orthorhombic hafnium nickel germanide (HfNiGe2) (Pmn21), (1 0 0) surface, 3.9 Å thick layer by DFT-LDA → electronic density of states near the Fermi level (within about 0.2 eV) 0.484 states/eV per atom
tetragonal MoRh2Zn intermetallic (P4/mmm) by GGA-PBEsol → electronic density of states near the Fermi level (within about 0.2 eV) 0.597 states/eV per atom, mean Fermi speed 5.459 10⁵ m/s, VRH shear modulus G 116.6 GPa, Young's modulus (Voigt–Reuss–Hill average) 300.8 GPa, second-order elastic constant C11 428.1 GPa, second-order elastic constant C12 120.5 GPa
orthorhombic NbWMo4 intermetallic (Cmm2), (0 1 0) surface, 4.5 Å thick layer by r2SCAN+SOC → electronic density of states near the Fermi level (within about 0.2 eV) 0.949 states/eV per atom
tetragonal Sc2ZrPd intermetallic (P4/mmm), (1 1 0) surface, 9.3 Å thick layer by HSE06 hybrid DFT → electronic density of states near the Fermi level (within about 0.2 eV) 0.676 states/eV per atom